Computed values

According to DFT (r2SCAN), LiCd2InTe4 (I-42m) has a unit cell volume of 545.5 Å³, a number of formula units Z of 2 and a volume per atom of 34.09 Å³. According to DFT-PBEsol, MnP-type PtSi has a unit cell volume (Z = 4) of 119.1 Å³ and a volume per atom of 14.89 Å³. At the DFT (r2SCAN) level, SnSrF<sub>6</sub> (R-3, no. 148) shows a cell volume V (hexagonal axes, Z = 3) of 316.1 Å³. According to hybrid DFT (HSE06), Ti6Nb3NiPd2 (Cmmm) has a volume of the unit cell (24 atoms) of 384.7 Å³ and a volume per atom of 16.03 Å³. According to hybrid DFT (HSE06), ZnSiO3 (Amm2) has a cell volume V of 130.7 Å³, a number of formula units Z of 2 and a volume per atom of 13.07 Å³. At the DFT (r2SCAN) level, sodium hexafluorobismuthate (NaBiF6) (#148) shows a unit cell volume (hexagonal axes) of 375.1 Å³ and a number of formula units Z of 3. At the DFT-PBEsol level, AgHf (P4/nmm, no. 129) shows a cell volume V of 75.31 Å³ and a number of atoms in the cell of 4. According to r2SCAN+SOC, Zn<sub>3</sub>STe<sub>2</sub> (P6<sub>3</sub>mc, no. 186) has a conventional cell volume (12 atoms) of 306.2 Å³. According to MS2, KNbO3 (Amm2) has a volume of the unit cell of 132.6 Å³ and a number of formula units Z of 2. At the DFT (r2SCAN) level, CdRh<sub>2</sub>Te (Fm-3m, no. 225) shows a unit cell volume of 272.2 Å³ and a number of formula units Z of 4. At the MACE-MPA-0 (machine-learned potential) level, Al<sub>5</sub>AgNi<sub>4</sub> (P4/mmm, no. 123) shows a volume of the unit cell of 128.8 Å³ and a number of formula units Z of 1. At the mBEEF level, Mg2SSe (P-4m2) shows a conventional cell volume (4 atoms) of 97.05 Å³. At the DFT (r2SCAN) level, Li5ErO4 (P2/c) shows a unit-cell volume of 189.4 Å³, a number of formula units Z of 2 and a volume per atom of 9.470 Å³. At the SevenNet-l3i5 (machine-learned potential) level, CdLi<sub>2</sub>SiS<sub>2</sub>Se<sub>2</sub> (Cc, no. 9) shows a volume of the conventional unit cell of 732.3 Å³ and a number of formula units Z of 4. At the DFT (r2SCAN) level, PtRhMgSc (P4/nmm, no. 129) shows a volume of the conventional unit cell (8 atoms) of 128.4 Å³ and a volume per atom of 16.05 Å³. According to DFT (r2SCAN), Hg<sub>4</sub>MgCa<sub>3</sub> (Im-3m, no. 229) has a unit-cell volume (16 atoms) of 402.6 Å³. According to DFT-PBEsol, Mg<sub>2</sub>Cd<sub>2</sub>S<sub>3</sub>Se (P3m1, no. 156) has a unit cell volume (8 atoms) of 196.4 Å³. According to r2SCAN+D3(BJ), TaBiC<sub>2</sub> (P6<sub>3</sub>mc, no. 186) has a unit-cell volume of 152.7 Å³ and a number of formula units Z of 2. According to DFT (r2SCAN), Mn<sub>4</sub>MoW (F-43m, no. 216) has a cell volume of 325.0 Å³, a number of formula units Z of 4 and a volume per atom of 13.54 Å³. According to r2SCAN+rVV10, InSb<sub>3</sub>Se<sub>6</sub> (R3m, no. 160) has a volume of the unit cell (hexagonal axes, 30 atoms) of 802.8 Å³. At the r2SCAN+rVV10 level, C<sub>3</sub>H<sub>10</sub>Br<sub>3</sub>HgN (P2<sub>1</sub>/c, no. 14) shows a unit cell volume (Z = 4) of 985.0 Å³. At the r2SCAN+U level, Mn<sub>3</sub>O<sub>2</sub>F<sub>4</sub> (P4<sub>2</sub>/mnm, no. 136) shows a volume of the unit cell (Z = 2) of 213.3 Å³. According to r2SCAN+rVV10, CdHg<sub>2</sub>Te<sub>2</sub>S (Imm2, no. 44) has a cell volume V of 375.2 Å³, a number of formula units Z of 2 and a volume per atom of 31.27 Å³. At the SevenNet-l3i5 (machine-learned potential) level, SnCo<sub>2</sub>Au (P-6m2, no. 187) shows a cell volume V (Z = 1) of 68.25 Å³ and a volume per atom of 17.06 Å³.